Simulation summary

We ran r2SCAN on Y5Os4Si14 (P21/c) and found that its unit cell volume (Z = 2) is 807.8 Å³ and its volume per atom is 17.56 Å³.
When orthorhombic NaAlZrO4 (Pnma, No. 62) is calculated with HSE06, the unit cell volume is 342.7 Å³, the number of formula units Z is 4 and the volume per atom is 12.24 Å³.
When orthorhombic CsNa2CuO2 (Fmmm, No. 69) is calculated with PBEsol+U, the conventional cell volume is 416.6 Å³ and the number of formula units Z is 4.
We ran PBEsol on In3NP2 (Imm2) and found that its cell volume is 259.4 Å³, its number of formula units Z is 2 and its volume per atom is 21.62 Å³.
When trigonal InAl3N3As (P3m1, No. 156) is calculated with PET-MAD-S 1.6 (machine-learned potential), the conventional cell volume is 113.2 Å³ and the number of atoms in the cell is 8.
When cubic RuPdAl2 (Fm-3m, No. 225) is calculated with LDA, the unit-cell volume is 210.6 Å³, the number of formula units Z is 4 and the volume per atom is 13.16 Å³.
When FeCoNi (I4mm) is calculated with PET-OMat-S (machine-learned potential), the unit-cell volume (Z = 2) is 67.73 Å³.
We ran r2SCAN+rVV10 on NaCl-type RbH and found that its unit cell volume is 210.4 Å³ and its number of formula units Z is 4.
We ran r2SCAN on tistarite (Ti2O3) and found that its unit cell volume (hexagonal axes, 30 atoms) is 311.3 Å³.
We ran r2SCAN+SOC on Mg2Rh3In (P4/mmm) and found that its volume of the conventional unit cell is 91.99 Å³ and its number of formula units Z is 1.
When triclinic Bi4IrO9 (P1, No. 1) is calculated with r2SCAN, the unit-cell volume is 207.3 Å³ and the number of atoms in the cell is 14.
When trigonal Sn3SSe3Te2 (P3m1, No. 156) is calculated with LDA, the cell volume V (9 atoms) is 228.7 Å³.
When rhombohedral CuInCr2Se6 (R3, No. 146) is calculated with PBEsol, the unit-cell volume (hexagonal axes, 30 atoms) is 596.3 Å³.
We ran PBEsol on triclinic MgGaAlS3Se (P1, No. 1) and found that its cell volume is 157.3 Å³ and its number of atoms in the cell is 7.
When trigonal ordered GaSe0.5S0.5 (P3m1, No. 156) is calculated with r2SCAN+D4, the unit cell volume (4 atoms) is 92.72 Å³ and the volume per atom is 23.18 Å³.
We ran r2SCAN on tetragonal ordered Mg0.5Zn0.5PbSe2 (I-4, No. 82) and found that its unit cell volume is 494.4 Å³ and its number of atoms in the cell is 16.
We ran PBEsol+U on Ba2TiSnO6 (P4/mmm) and found that its volume of the unit cell (Z = 1) is 134.5 Å³ and its volume per atom is 13.45 Å³.
We ran r2SCAN+rVV10 on tetragonal BiAlSeCl4 (I-4, No. 82) and found that its volume of the conventional unit cell is 1587 Å³, its number of formula units Z is 8 and its volume per atom is 28.34 Å³.
When orthorhombic ordered W0.75Mo0.25 (Cmmm, No. 65) is calculated with LDA, the conventional cell volume is 123.4 Å³, the number of atoms in the cell is 8 and the volume per atom is 15.42 Å³.
We ran LDA+U on tetragonal Mg2ZnCdS4 (I-4, No. 82) and found that its unit cell volume is 344.4 Å³, its number of formula units Z is 2 and its volume per atom is 21.53 Å³.
When monoclinic LiOsWO6 (P21/c, No. 14) is calculated with r2SCAN+rVV10, the unit cell volume is 372.2 Å³ and the number of atoms in the cell is 36.
We ran PBEsol on rhombohedral CdIn2SiO6 (R3, No. 146) and found that its unit-cell volume (hexagonal axes) is 343.3 Å³ and its number of formula units Z is 3.
When trigonal Pb4Mg2Se5Te (P-3m1, No. 164) is calculated with PET-OMat-S (machine-learned potential), the cell volume V is 334.6 Å³ and the number of formula units Z is 1.
We ran PBEsol on tetragonal SrCaHgSn (I-4m2, No. 119) and found that its conventional cell volume is 233.4 Å³, its number of formula units Z is 2 and its volume per atom is 29.17 Å³.